{"formula": "C16H13BrO2S", "sg": "No. 2", "xc": "r²SCAN+rVV10", "Vzz at the S nucleus [×10²¹ V/m²]": -19.4, "η of the EFG at S": 0.21, "magnitude of the S quadrupole coupling constant [MHz]": 32.6, "maximum sulfur nuclear quadrupole resonance (NQR) frequency [MHz]": 16.4, "Vzz at the Br nucleus [×10²¹ V/m²]": 74.0, "η of the EFG at Br": 0.09}
{"formula": "Ba2LaZn2TaO8", "sg": "P4/mmm", "xc": "DFT (r2SCAN)", "Vzz at the Ba nucleus [×10²¹ V/m²]": 1.10, "η of the EFG at Ba": 0.00, "magnitude of the Ba quadrupole coupling constant [MHz]": 6.26, "maximum barium nuclear quadrupole resonance (NQR) frequency [MHz]": 3.13, "Vzz at the La nucleus [×10²¹ V/m²]": -4.67, "η of the EFG at La": 0.00}
{"formula": "Zr2FeRu", "sg": "P4/mmm", "xc": "DFT (r2SCAN)", "Vzz at the Ru nucleus [×10²¹ V/m²]": 0.42, "η of the EFG at Ru": 0.00, "magnitude of the Ru quadrupole coupling constant [MHz]": 4.67, "maximum ruthenium nuclear quadrupole resonance (NQR) frequency [MHz]": 1.40}
{"formula": "V3Br7Cl", "sg": "P3m1", "xc": "r²SCAN+U+rVV10", "Vzz at the V nucleus [×10²¹ V/m²]": -3.26, "η of the EFG at V": 0.01, "magnitude of the V quadrupole coupling constant [MHz]": 4.10, "maximum vanadium nuclear quadrupole resonance (NQR) frequency [MHz]": 0.880, "Vzz at the Cl nucleus [×10²¹ V/m²]": -3.60, "η of the EFG at Cl": 0.00}